Calculated properties

Q: What does PET-OMAD-S (machine-learned potential) give for barium yttrium carbide (Ba5YC6) (C2/m)?
A: The conventional cell volume (24 atoms) is 524.2 Å³ and the volume per atom is 21.84 Å³.

Q: What does r2SCAN+U give for francium iron fluoride (FrFe2F7) (P4/mmm)?
A: The conventional cell volume is 161.1 Å³ and the number of atoms in the cell is 10.

Task: estimate the r2SCAN result for iron palladium selenide (FePdSe4) (P21/c).
Answer: conventional cell volume (12 atoms) 215.1 Å³

Q: What does rev-vdW-DF2 give for titanium niobium vanadium silicide (Ti2NbVSi8) (C222)?
A: The conventional cell volume is 333.3 Å³, the number of atoms in the cell is 24 and the volume per atom is 13.89 Å³.

Task: estimate the r2SCAN result for hafnium rhenium selenide (Hf9Re4Se) (P63/mmc).
Answer: conventional cell volume 554.4 Å³ and number of formula units Z 2

Task: estimate the PBEsol result for barium calcium zirconium oxide (BaCaZr2O6) (P4/mmm).
Answer: conventional cell volume 142.4 Å³ and number of atoms in the cell 10

Task: estimate the r2SCAN result for magnesium zinc sulfide (MgZnS2) (Pnma).
Answer: conventional cell volume 319.5 Å³, number of formula units Z 4 and volume per atom 19.97 Å³

Q: What does LDA give for simple cubic Bi?
A: The conventional cell volume is 32.71 Å³ and the number of atoms in the cell is 1.

Q: What does r2SCAN+D4 give for mercury bromide (Hg3Br2) (C2/m)?
A: The conventional cell volume is 305.1 Å³ and the number of atoms in the cell is 10.

Q: What does PET-OMat-S (machine-learned potential) give for C3Si7 (I-4m2)?
A: The conventional cell volume is 296.0 Å³, the number of atoms in the cell is 20 and the volume per atom is 14.80 Å³.

Q: What does LDA give for tantalum titanium molybdenum silicide (Ta2TiMoSi4) (Pmm2)?
A: The conventional cell volume is 118.2 Å³ and the number of atoms in the cell is 8.

Q: What does PBE give for intermetallic HfFeCo3Ni3 (P4mm)?
A: The conventional cell volume is 97.17 Å³, the number of atoms in the cell is 8 and the volume per atom is 12.15 Å³.

Task: estimate the MACE-MPA-0 (machine-learned potential) result for intermetallic MnZn (Pm-3m).
Answer: conventional cell volume (Z = 1) 27.46 Å³

Task: estimate the HSEsol result for Ba3Ga2As4 (Pnma).
Answer: conventional cell volume (Z = 4) 1024 Å³

Q: What does r2SCAN give for SrPb3 (Pm-3m)?
A: The conventional cell volume (4 atoms) is 125.4 Å³.

Q: What does optB88-vdW give for Li5Cu (P4/mmm) (remark: doubtful: it relaxed to a cell whose proportions differ from the given one's by over 8%)?
A: The conventional cell volume (6 atoms) is 105.2 Å³ and the volume per atom is 17.53 Å³.

Task: estimate the PBEsol result for titanium hafnium silicide (TiHfSi) (P63/mmc).
Answer: conventional cell volume (6 atoms) 97.17 Å³ and volume per atom 16.20 Å³

Task: estimate the r2SCAN-L result for U3Si (I4/mcm).
Answer: conventional cell volume 311.0 Å³ and number of atoms in the cell 16

Task: estimate the r2SCAN result for Sr2Pt6SiB (R-3m).
Answer: conventional cell volume (hexagonal axes) 541.8 Å³, number of atoms in the cell 30 and volume per atom 18.06 Å³

Task: estimate the PBE result for potassium yttrium oxide (KYO2) (R-3m).
Answer: conventional cell volume (hexagonal axes, 12 atoms) 196.8 Å³ and volume per atom 16.40 Å³

Task: estimate the r2SCAN result for intermetallic Mn3Co (Fm-3m).
Answer: conventional cell volume 214.4 Å³ and number of formula units Z 4

Q: What does SCAN+rVV10 give for NaVN2 (Fd-3m)?
A: The conventional cell volume (Z = 8) is 544.0 Å³.

Q: What does PET-OMAD-S (machine-learned potential) give for wolframite-type ScTaO4 (P2/c)?
A: The conventional cell volume (12 atoms) is 138.6 Å³ and the volume per atom is 11.55 Å³.

Task: estimate the HSE06 result for Hg2SiS4 (I-42m).
Answer: conventional cell volume 350.0 Å³ and number of formula units Z 2